Computed values

1. GeMg₂N₄Si in Pmn2₁, no. 31, missing silicon atom (V_Si), under the most favorable growth conditions for the defect: r²SCAN with HSE06 band edges (remark: further charges may be stable) formation energy with Fermi level at valence band top (charge -2) 12.49 eV, formation energy with Fermi level at valence band top (charge -3) 15.40 eV, formation energy with Fermi level at valence band top (charge -4) 19.15 eV